crystal & space group & system & theory & result \\
\hline
Ta2Bi2O & P-421m & - & r2SCAN+rVV10 & volume per atom 23.0 Å³/atom \\
BiIn2S4 & P4/nnc & at 600 K & r2SCAN+rVV10 & median mean free path (MFP) of heat-conducting phonons 11 nm; median phonon group velocity (heat-carrying modes) 1.6 km s⁻¹; median relaxation time of heat-carrying phonons 7.4 ps \\
(O2)Sb(Cl2)F6 & P-1 & - & r2SCAN+rVV10 & magnetic moment per atom 0.00 Bohr magnetons per atom \\
scandium tantalate & Pnc2 & (010) facet, O termination above O and ScTa, from the bulk band edges & r²SCAN & conduction band minimum below the vacuum level 4.79 eV \\
VCr$_2$Mn & F$\bar{4}$3m & - & r²SCAN & bulk modulus B$_0$ 101 GPa \\
tin monophosphide & I4mm & neutral P vacancy, under phosphorus-rich conditions & r²SCAN & ΔE$_f$ without atomic relaxation 1.34 eV \\
Rb2UBr5F & Cm, no. 8 & - & r2SCAN+U & average atomic basin volume of rubidium from Bader analysis 31.2 Å^3; average atomic basin volume of uranium from Bader analysis 19.6 Å^3; average atomic basin volume of bromine from Bader analysis 42.6 Å^3; average atomic basin volume of fluorine from Bader analysis 19.3 Å^3 \\
Ti$_{16}$Os$_3$Cu$_3$Te$_2$ & C2/m & - & HSE06+D3 & D$_{calc}$ 8.20 g/cm³; energy relative to competing phases 120 meV per atom \\
LaYO$_3$ (100)/Mg$_3$P$_2$ (110) interface & - & - & r2SCAN+rVV10 & work of separation W$_{sep}$ 1.68 J/m^2; minimum distance across the interface d$_{min}$ 1.92 Å; potential step due to the interface dipole -0.95 eV \\
EuH$_2$SiO$_4$ & I$\bar{4}$2d & - & r²SCAN & E$_{hull}$ 40 meV per atom; cohesive energy of the solid 5.24 eV per atom; D$_{calc}$ 4.83 g/cm³ \\
Y2ZnIn & P4/mmm & - & HSE & density of states N(E) averaged over approximately E$_F$ ± 0.4 eV 0.500 states/eV per atom \\
KBa$_4$O$_5$ & Immm & - & r2SCAN+rVV10 & modulus of elasticity in shear 24 GPa; Young's modulus E 63 GPa \\
Zr3Cu2 & P4/mmm & - & r²SCAN & magnetic moment per atom 0.26 Bohr magnetons per atom \\
YZr$_3$F$_{15}$ & C2/c & - & r²SCAN & per-atom electron population of the occupied Y(4d) states 0.9; normalized first moment of the occupied Y 4d projected density of states about the VBM -2.55 eV; per-atom electron population of the occupied Zr(4d) states 1.4; normalized first moment of the occupied Zr 4d projected density of states about the VBM -3.03 eV; per-atom electron population of the occupied F(2p) states 5.5; normalized first moment of the occupied F 2p projected density of states about the VBM -1.73 eV \\
Ru$_2$B$_3$ & P6$_3$/mmc & - & RPA@r2SCAN & ΔH$_f$ -0.31 eV per atom \\
La10C4I15 & P-1 & - & r2SCAN+rVV10 & magnetic moment per atom 0.00 Bohr magnetons per atom \\